Calculated properties

| Compound | Space group | Method | Debye temperature (elastic) [K] |
|---|---|---|---|
| Cu$_{2}$CdI$_{4}$ | I$\bar{4}$2m | DFT-r2SCAN | 140.1 |
| LuAlCO | P63mc | DFT-PBEsol | 547.6 |